Task: estimate the HSE06 result for monoclinic hafnium molybdate in C2/c, monoclinic.
Answer: volume of the conventional unit cell 572.0 Å³ and number of formula units Z 4

Q: What does LDA give for CdSe in Fm-3m?
A: The volume of the conventional unit cell (Z = 4) is 175.2 Å³.

Q: What does LDA give for trigonal Ga2AlAs3 in P3m1, trigonal?
A: The volume of the conventional unit cell is 133.5 Å³, the number of atoms in the cell is 6 and the volume per atom is 22.25 Å³.

Q: What does SevenNet-l3i5 (machine-learned potential) give for tetragonal Co2Ge (dicobalt germanide) in P4/nmm, tetragonal?
A: The volume of the conventional unit cell (6 atoms) is 73.75 Å³.

Q: What does PET-OMat-S+D3(BJ) (machine-learned potential) give for triclinic C14H14N4O6 in P-1, triclinic?
A: The volume of the conventional unit cell (Z = 1) is 334.7 Å³.

Task: estimate the r²SCAN+U result for monoclinic Nb3VO8 in Cm, monoclinic.
Answer: volume of the conventional unit cell (24 atoms) 319.7 Å³ and volume per atom 13.32 Å³

Q: What does r²SCAN-L give for orthorhombic cesium lead bromide in Pnma, orthorhombic?
A: The volume of the conventional unit cell is 757.2 Å³ and the number of atoms in the cell is 20.

Task: estimate the r²SCAN result for orthorhombic Co2NiZn8 in Immm, orthorhombic.
Answer: volume of the conventional unit cell (22 atoms) 288.6 Å³

Q: What does PBEsol give for Cu2TiPd in P4/mmm?
A: The volume of the conventional unit cell is 53.84 Å³, the number of formula units Z is 1 and the volume per atom is 13.46 Å³.

Task: estimate the SevenNet-0 (machine-learned potential) result for triclinic AgAu5 in P-1, triclinic.
Answer: volume of the conventional unit cell (Z = 1) 108.7 Å³

Q: What does MACE-MPA-0 (machine-learned potential) give for rhombohedral Mg3InGaO6 in R3m, rhombohedral?
A: The volume of the conventional unit cell (hexagonal axes) is 402.7 Å³ and the number of formula units Z is 3.

Task: estimate the PBEsol result for monoclinic ordered Ga0.25Al0.75P0.25As0.75 in Pm, monoclinic.
Answer: volume of the conventional unit cell 177.7 Å³ and number of atoms in the cell 8

Q: What does PBEsol give for rhombohedral CdFeOS in R3m, rhombohedral?
A: The volume of the conventional unit cell (hexagonal axes, Z = 3) is 167.2 Å³.

Task: estimate the optB86b-vdW result for trigonal PdTeSe in P3m1, trigonal.
Answer: volume of the conventional unit cell 66.27 Å³ and number of formula units Z 1

Task: estimate the PET-OMat-S (machine-learned potential) result for V8Ir in I4/mmm.
Answer: volume of the conventional unit cell 242.4 Å³ and number of atoms in the cell 18

Task: estimate the r²SCAN result for hexagonal Hf2GeB2 in P-6m2, hexagonal.
Answer: volume of the conventional unit cell (Z = 1) 67.20 Å³

Q: What does r²SCAN give for CaPbS2 in P4/mmm?
A: The volume of the conventional unit cell is 100.6 Å³ and the number of formula units Z is 1.

Task: estimate the r²SCAN result for monoclinic CaPdO2 in C2/m, monoclinic.
Answer: volume of the conventional unit cell 105.0 Å³, number of atoms in the cell 8 and volume per atom 13.12 Å³

Q: What does PBEsol give for monoclinic Na5Cl3Br2 in C2/m, monoclinic?
A: The volume of the conventional unit cell is 474.5 Å³ and the number of formula units Z is 2.

Q: What does PBEsol give for monoclinic ordered Sn0.5Si0.5O2 in P2_1, monoclinic?
A: The volume of the conventional unit cell is 215.6 Å³ and the number of atoms in the cell is 12.

Task: estimate the r²SCAN+D3(BJ) result for trigonal Zn6SSe5 in P3m1, trigonal.
Answer: volume of the conventional unit cell 262.2 Å³ and number of atoms in the cell 12

Task: estimate the r²SCAN result for tetragonal RbInGeTe4 in I-4, tetragonal.
Answer: volume of the conventional unit cell 569.7 Å³ and number of formula units Z 2

Q: What does r²SCAN give for tetragonal Pb4CdS3Se2 in I4/mmm, tetragonal?
A: The volume of the conventional unit cell (Z = 2) is 539.5 Å³.

Q: What does r²SCAN give for monoclinic Sc4FeAu in C2/c, monoclinic?
A: The volume of the conventional unit cell (24 atoms) is 493.7 Å³.

Task: estimate the PBEsol result for L12 LiAl3.
Answer: volume of the conventional unit cell (Z = 1) 64.04 Å³

Task: estimate the LDA result for 2H-lead iodide.
Answer: volume of the conventional unit cell (Z = 1) 117.1 Å³

Task: estimate the PBEsol result for cubic CsLiMoS4 in F-43m, cubic.
Answer: volume of the conventional unit cell 1106 Å³ and number of atoms in the cell 28

Task: estimate the MACE-MPA-0 (machine-learned potential) result for alpha-TiCr2.
Answer: volume of the conventional unit cell 325.1 Å³ and number of formula units Z 8

Q: What does r²SCAN+U give for InTiO3 in P63/mcm?
A: The volume of the conventional unit cell (Z = 4) is 312.4 Å³.

Task: estimate the r²SCAN result for tetragonal TiRh in P4/mmm, tetragonal.
Answer: volume of the conventional unit cell 29.44 Å³, number of atoms in the cell 2 and volume per atom 14.72 Å³

Q: What does LDA give for Cr3Si-type trimolybdenum silicide?
A: The volume of the conventional unit cell is 112.6 Å³ and the number of formula units Z is 2.

Q: What does r²SCAN-L give for trigonal CaMg2Bi2 in P-3m1, trigonal?
A: The volume of the conventional unit cell is 149.0 Å³ and the number of atoms in the cell is 5.